Calculated properties

[MACE-MPA-0 (machine-learned potential)] Co3 Lu1 Ti2 [No. 123]: unit-cell volume = 87.49 Å³, number of atoms in the cell = 6
[vdW-DF] cotunnite-type calcium difluoride: unit-cell volume (Z = 4) = 158.9 Å³, volume per atom = 13.24 Å³
[PET-OMat-S (machine-learned potential)] Al1 N3 Sc1 Y1 [No. 156]: unit-cell volume = 69.20 Å³, number of formula units Z = 1, volume per atom = 11.53 Å³
[DFT-PBEsol] Co1 Ni1 Pt1 Si3 [No. 25]: unit-cell volume (6 atoms) = 80.43 Å³
[optB86b-vdW] lithium zirconium oxide [No. 65]: unit-cell volume = 129.6 Å³, number of formula units Z = 2
[DFT-PBEsol] Cu2 Hf3 Si4 [No. 12]: unit-cell volume (Z = 2) = 271.9 Å³, volume per atom = 15.10 Å³
[DFT-r2SCAN] Ag1 Al2 Br1 S3 [No. 8]: unit-cell volume = 332.3 Å³, number of formula units Z = 2
[r2SCAN+D3(BJ)] B1 Te1 [No. 42]: unit-cell volume = 335.8 Å³, number of formula units Z = 8